First-principles data

Compound; Space group; Theory; Result
TiV3Se8; R-3m; r²SCAN+rVV10; "field gradient Vzz (Ti) -3.56 ×10²¹ V/m²; field gradient's asymmetry (Ti) 0.00; quadrupole coupling size (Ti) 21.3 MHz; highest NQR line (Ti) 4.55 MHz; field gradient Vzz (V) 3.83 ×10²¹ V/m²; field gradient's asymmetry (V) 0.53"
ThAsS; P4/nmm, No. 129; r2SCAN; "field gradient Vzz (Th) -7.58 ×10²¹ V/m²; field gradient's asymmetry (Th) 0.00; quadrupole coupling size (Th) 570 MHz; highest NQR line (Th) 171 MHz; field gradient Vzz (As) -20.9 ×10²¹ V/m²; field gradient's asymmetry (As) 0.00"
YAgMgTe3; P2_1/m, No. 11; r²SCAN+rVV10; "field gradient Vzz (Ag) 2.29 ×10²¹ V/m²; field gradient's asymmetry (Ag) 0.52; field gradient Vzz (Y) -4.17 ×10²¹ V/m²; field gradient's asymmetry (Y) 0.18; field gradient Vzz (Mg) -0.44 ×10²¹ V/m²; field gradient's asymmetry (Mg) 0.29"
NpTeO6; R-3, No. 148; r2SCAN; "field gradient Vzz (Te) -0.76 ×10²¹ V/m²; field gradient's asymmetry (Te) 0.00; field gradient Vzz (O) 11.7 ×10²¹ V/m²; field gradient's asymmetry (O) 0.17; quadrupole coupling size (O) 7.26 MHz; highest NQR line (O) 2.17 MHz"
Cs2LaPuO6; Fm-3m, No. 225; r²SCAN+U; "field gradient Vzz (O) 5.38 ×10²¹ V/m²; field gradient's asymmetry (O) 0.00; quadrupole coupling size (O) 3.33 MHz; highest NQR line (O) 0.999 MHz"
PbZnMnF6; P-31c, No. 163; r²SCAN+U; "field gradient Vzz (Mn) 1.70 ×10²¹ V/m²; field gradient's asymmetry (Mn) 0.00; quadrupole coupling size (Mn) 13.6 MHz; highest NQR line (Mn) 4.08 MHz; field gradient Vzz (F) -5.52 ×10²¹ V/m²; field gradient's asymmetry (F) 0.46"
Y2Cu5Zn12; R-3m, No. 166; r2SCAN; "field gradient Vzz (Y) -0.27 ×10²¹ V/m²; field gradient's asymmetry (Y) 0.00"
Ba2AgZn3Bi4; P-4m2, No. 115; r²SCAN+rVV10; "field gradient Vzz (Ba) -0.40 ×10²¹ V/m²; field gradient's asymmetry (Ba) 0.70; quadrupole coupling size (Ba) 2.29 MHz; highest NQR line (Ba) 1.23 MHz; field gradient Vzz (Ag) 0.97 ×10²¹ V/m²; field gradient's asymmetry (Ag) 0.00"
Ca2MnWN4; Pmn2_1, No. 31; r2SCAN; "field gradient Vzz (Ca) -2.71 ×10²¹ V/m²; field gradient's asymmetry (Ca) 0.41; quadrupole coupling size (Ca) 2.67 MHz; highest NQR line (Ca) 0.563 MHz; field gradient Vzz (Mn) 1.67 ×10²¹ V/m²; field gradient's asymmetry (Mn) 0.06"
Y3RuZn2; P4/mmm, No. 123; r2SCAN; "field gradient Vzz (Ru) 3.00 ×10²¹ V/m²; field gradient's asymmetry (Ru) 0.00; quadrupole coupling size (Ru) 33.4 MHz; highest NQR line (Ru) 10.0 MHz; field gradient Vzz (Zn) 0.00 ×10²¹ V/m²"
Na3Ca2WO6; C2/m; r²SCAN+U; "field gradient Vzz (Ca) 2.72 ×10²¹ V/m²; field gradient's asymmetry (Ca) 0.13; quadrupole coupling size (Ca) 2.68 MHz; highest NQR line (Ca) 0.573 MHz; field gradient Vzz (W) 2.93 ×10²¹ V/m²; field gradient's asymmetry (W) 0.11"
VFeCoRu; Pmmm, No. 47; r2SCAN; "field gradient Vzz (V) -0.96 ×10²¹ V/m²; field gradient's asymmetry (V) 0.98; quadrupole coupling size (V) 1.21 MHz; highest NQR line (V) 0.232 MHz; field gradient Vzz (Fe) -1.15 ×10²¹ V/m²; field gradient's asymmetry (Fe) 0.21"
Ba2Ce3Se8; C2/m, No. 12; r²SCAN+rVV10; "field gradient Vzz (Ba) -4.16 ×10²¹ V/m²; field gradient's asymmetry (Ba) 0.11; quadrupole coupling size (Ba) 23.7 MHz; highest NQR line (Ba) 11.9 MHz"
Pd4SnB; Cmc21; r2SCAN; "field gradient Vzz (Sn) 16.7 ×10²¹ V/m²; field gradient's asymmetry (Sn) 0.16; field gradient Vzz (B) 0.41 ×10²¹ V/m²; field gradient's asymmetry (B) 0.40; quadrupole coupling size (B) 0.405 MHz; highest NQR line (B) 0.208 MHz"
TlTbSe2; R-3m, No. 166; r²SCAN+rVV10; "field gradient Vzz (Tl) -6.09 ×10²¹ V/m²; field gradient's asymmetry (Tl) 0.00; field gradient Vzz (Se) 2.56 ×10²¹ V/m²; field gradient's asymmetry (Se) 0.00"
Pd14GaSn; P4/mmm, No. 123; r2SCAN; "field gradient Vzz (Ga) -1.83 ×10²¹ V/m²; field gradient's asymmetry (Ga) 0.00; quadrupole coupling size (Ga) 7.57 MHz; highest NQR line (Ga) 3.79 MHz; field gradient Vzz (Sn) -2.62 ×10²¹ V/m²; field gradient's asymmetry (Sn) 0.00"
LaYRu; P2_1/c, No. 14; r2SCAN; "field gradient Vzz (La) 12.2 ×10²¹ V/m²; field gradient's asymmetry (La) 0.52; quadrupole coupling size (La) 61.0 MHz; highest NQR line (La) 12.7 MHz; field gradient Vzz (Y) 8.00 ×10²¹ V/m²; field gradient's asymmetry (Y) 0.56"
LaCo2P2; P4/nmm; r2SCAN; "field gradient Vzz (La) -0.51 ×10²¹ V/m²; field gradient's asymmetry (La) 0.00; quadrupole coupling size (La) 2.54 MHz; highest NQR line (La) 0.544 MHz"
LaWO4Br; C2/m, No. 12; r2SCAN; "field gradient Vzz (Br) 6.64 ×10²¹ V/m²; field gradient's asymmetry (Br) 0.21; quadrupole coupling size (Br) 49.6 MHz; highest NQR line (Br) 25.0 MHz"
Ni7GaAs2; I4/mmm, No. 139; r2SCAN; "field gradient Vzz (Ga) -1.87 ×10²¹ V/m²; field gradient's asymmetry (Ga) 0.00; quadrupole coupling size (Ga) 7.72 MHz; highest NQR line (Ga) 3.86 MHz; field gradient Vzz (As) -0.60 ×10²¹ V/m²; field gradient's asymmetry (As) 0.00"
Hf2WIn; P4/mmm; r2SCAN; "field gradient Vzz (In) -2.54 ×10²¹ V/m²; field gradient's asymmetry (In) 0.00; quadrupole coupling size (In) 47.5 MHz; highest NQR line (In) 7.91 MHz"
Cu2InGaTe4; I-4, No. 82; r²SCAN+rVV10; "field gradient Vzz (In) -0.43 ×10²¹ V/m²; field gradient's asymmetry (In) 0.00; quadrupole coupling size (In) 8.04 MHz; highest NQR line (In) 1.34 MHz; field gradient Vzz (Ga) 0.49 ×10²¹ V/m²; field gradient's asymmetry (Ga) 0.00"
ScHfZnIn; P4mm, No. 99; r2SCAN; "field gradient Vzz (Sc) 0.84 ×10²¹ V/m²; field gradient's asymmetry (Sc) 0.00; quadrupole coupling size (Sc) 4.47 MHz; highest NQR line (Sc) 0.958 MHz; field gradient Vzz (Hf) 16.2 ×10²¹ V/m²; field gradient's asymmetry (Hf) 0.00"
Sc2Ni3Pd3; Pmmm, No. 47; r2SCAN; "field gradient Vzz (Sc) -0.21 ×10²¹ V/m²; field gradient's asymmetry (Sc) 0.98; quadrupole coupling size (Sc) 1.13 MHz; highest NQR line (Sc) 0.218 MHz"